| Crystal | Symmetry | System | Theory | Remark | Result |
|---|---|---|---|---|---|
| Sr2MgS3 | Pnma | diffusion of interstitial Mg, ion charge: 2, path: the easiest | r2SCAN on a learned potential's paths | - | activation barrier for hopping 0.65 eV |
| silicon carbide (SiC) | - | diffusion of interstitial B, 3C, q = +3 | HSE06 | this method missed its lab check | migration barrier in all three dimensions 3.09 eV |
| CdInPSe | R3m | Se migration by the interstitial mechanism, path: the easiest | HSE06 on a learned potential's paths | - | activation barrier for hopping 0.74 eV |
| Au | Fm-3m | V migration by the vacancy mechanism, fcc, on Au's site, paired with a vacancy of Au | r2SCAN | - | energy barrier for three-dimensional migration 0.91 eV; energy of the highest saddle point for an impurity jump 0.91 eV; diffusional activation energy 1.31 eV; single-vacancy formation energy 0.46 eV; vacancy–solute binding energy (positive values indicate attraction) 0.06 eV |
| indium(III) oxide (In2O3) | - | diffusion of interstitial Co, bixbyite, q = +2, unpaired electrons: 3 | r2SCAN | this method missed its lab check | migration barrier in all three dimensions 0.72 eV |
| iridium sesquisulfide (Ir2S3) | Pbcn | Ir vacancy hopping, ion charge: 3, path: the easiest | r2SCAN on a learned potential's paths | - | activation barrier for hopping 3.24 eV |
| zinc telluride (ZnTe) | - | diffusion of interstitial Ta, zinc-blende, q = +2, unpaired electrons: 3 | RPA+ on r2SCAN's orbitals | The search reached its limit of time before it had tried every likely hop, so a lower path is likelier than usual; If the spin changes on the way, to 1 unpaired electrons, the barrier in r2SCAN could be as low as 1.74 eV; this method missed its lab check | migration barrier in all three dimensions 2.04 eV |
| gallium(III) oxide (Ga2O3) | - | diffusion of interstitial Mo, β-phase, q = +2, unpaired electrons: 2 | r2SCAN | In r2SCAN a form with the displaced host atom further from the guest, or the host further rearranged, lies up to 0.3 eV below the lowest compact form; this method missed its lab check | migration barrier along [0 1 0] 1.35 eV |
| ordered In0.125Ga0.875Sb | F-43m | diffusion of interstitial In, ion charge: 3, path: the easiest | r2SCAN+rVV10 on a learned potential's paths | - | activation barrier for hopping 0.74 eV |
| gallium(III) phosphide (GaP) | - | diffusion of interstitial Sn, zinc-blende, q = +2 | r2SCAN | - | migration barrier in all three dimensions 1.29 eV |
| aluminum nitride (AlN) | - | diffusion of interstitial Cl, wurtzite, q = +1 | CCSD(T) embedded in RPA+ | this method missed its lab check | migration barrier in all three dimensions 1.60 eV |
| iridium (Ir) | Fm-3m | diffusion of interstitial B, fcc | r2SCAN | - | energy barrier for three-dimensional migration 2.36 eV |
| silicon dioxide (SiO2) | P3_221 | diffusion of interstitial Ge, α-quartz, q = +2 | HSE06 | - | migration barrier along [0 0 1] 0.20 eV |
| Zn2TiON2 | Cmc2_1 | Zn vacancy hopping, ion charge: 2, path: the easiest | HSE06 on a learned potential's paths | - | activation barrier for hopping 0.55 eV |
| sodium hydride (NaH) | - | Na vacancy hopping, rock-salt, q = -1 | HSE06 | - | activation energy for one nearest-neighbor hop (3.39 Å) 0.46 eV |
| carbon (C) | - | diffusion of interstitial Ga, diamond-cubic, q = +1 | CCSD(T) embedded in RPA+ | In earlier runs, with structures that HSE06 relaxed itself, its barrier was 3.43 eV, so r2SCAN's may not suit this or the later methods; The program warned of embedding_orbital_count_uncertain | migration barrier along [0 1 1] 3.42 eV |
| STO (SrTiO3) | I4/mcm | migration of the C_O–V_O pair, tetragonal, q = 0 | HSE06 | - | energy barrier for three-dimensional migration 2.18 eV; energy of the highest saddle point for an impurity jump 2.18 eV |
| Si | - | As migration by the interstitial mechanism, diamond-cubic, charge -1 | CCSD(T) embedded in RPA+ | HSE06's gap at that k-point is only 0.49 eV in one structure, and the RPA is unsure at small gaps; The program warned of gap_may_close | migration barrier in all three dimensions 0.61 eV |
| ZnSe | - | Mg migration by the interstitial mechanism, zinc-blende, charge +2 | RPA+ on HSE06's orbitals | this method missed its lab check | migration barrier in all three dimensions 0.83 eV |
| zirconium orthosilicate (ZrSiO4) | I4_1/amd | migration of the N_O–V_O pair, zircon-type, q = -1 | r2SCAN | At the highest saddle the closed shell isn't the lowest electronic state | energy barrier for three-dimensional migration 4.07 eV; energy of the highest saddle point for an impurity jump 4.06 eV |
| copper (Cu) | Fm-3m | migration of the Mg_Cu–V_Cu pair, fcc | r2SCAN | - | energy barrier for three-dimensional migration 0.81 eV; energy of the highest saddle point for an impurity jump 0.34 eV; diffusional activation energy 1.82 eV; single-vacancy formation energy 1.18 eV; vacancy–solute binding energy (positive values indicate attraction) 0.17 eV |